orthorhombic LaNiGe₂ [Cmcm]
functional: DFT-PBEsol
cell volume V: 300.5 Å³
number of formula units Z: 4